{"formula": "InAl5N3P3", "sg": "P3m1", "xc": "PBE", "cell volume V (Z = 1) [Å³]": 192.5, "volume per atom [Å³]": 16.04}
{"formula": "LaFe4Ga8", "sg": "I4/mmm", "xc": "r²SCAN", "cell volume V (Z = 2) [Å³]": 400.4, "volume per atom [Å³]": 15.40}
{"formula": "Ag", "xc": "PET-MAD-S 1.6 (machine-learned potential)", "cell volume V (4 atoms) [Å³]": 69.87}
{"formula": "Li3CdTl2", "sg": "P4/mmm", "xc": "r²SCAN", "cell volume V [Å³]": 117.7, "number of atoms in the cell": 6}
{"formula": "Ba3Ga4Ge2", "sg": "C2/m", "xc": "r²SCAN", "cell volume V (Z = 2) [Å³]": 505.9}
{"formula": "fluorite TiO2", "sg": "Fm-3m", "xc": "r²SCAN", "cell volume V [Å³]": 110.2, "number of atoms in the cell": 12}
{"formula": "La2Cu3Si5", "sg": "Ibam", "xc": "r²SCAN", "cell volume V [Å³]": 691.2, "number of formula units Z": 4}
{"formula": "Mg2Zn3S4O", "sg": "C2", "xc": "HSE06", "cell volume V [Å³]": 374.5, "number of atoms in the cell": 20}
{"formula": "MgO2", "sg": "Pa-3", "xc": "r²SCAN", "cell volume V (12 atoms) [Å³]": 112.9, "volume per atom [Å³]": 9.410}
{"formula": "Y2Co14B", "sg": "P42/mnm", "xc": "r²SCAN", "cell volume V [Å³]": 846.6, "number of formula units Z": 4, "volume per atom [Å³]": 12.45}
{"formula": "TiW", "sg": "Amm2", "xc": "SevenNet-0 (machine-learned potential)", "cell volume V (16 atoms) [Å³]": 259.4}
{"formula": "Ba3(BO3)P", "sg": "P63/mmc", "xc": "r²SCAN", "cell volume V [Å³]": 358.6, "number of formula units Z": 2}
{"formula": "SiSSe", "sg": "P3m1", "xc": "MACE-MPA-0+D3(BJ) (machine-learned potential)", "cell volume V [Å³]": 58.48, "number of atoms in the cell": 3}
{"formula": "WMoSi4", "sg": "P4/nmm", "xc": "HSE03", "cell volume V [Å³]": 159.9, "number of formula units Z": 2, "volume per atom [Å³]": 13.33}
{"formula": "Ta5ZrCN2", "sg": "P3m1", "xc": "SCAN", "cell volume V (9 atoms) [Å³]": 123.7, "volume per atom [Å³]": 13.75}
{"formula": "Co2HfSiGe", "sg": "Pbcm", "xc": "PBE", "cell volume V (20 atoms) [Å³]": 271.2, "volume per atom [Å³]": 13.56}